First-principles data

GaSiO3 [No. 162] | DFT (r2SCAN) | unit cell volume (10 atoms): 114.2 Å³ | volume per atom: 11.42 Å³
Ga2TiO5 [No. 58] | DFT (r2SCAN) | unit cell volume: 406.4 Å³ | number of atoms in the cell: 32
ZrIrSn [No. 189] | DFT (r2SCAN) | unit cell volume: 173.5 Å³ | number of formula units Z: 3
TiRuPtCu [No. 47] | SevenNet-l3i5 (machine-learned potential) (remark: doubtful: it relaxed to a cell whose proportions differ from the given one's by over 8%) | unit cell volume (4 atoms): 57.25 Å³ | volume per atom: 14.31 Å³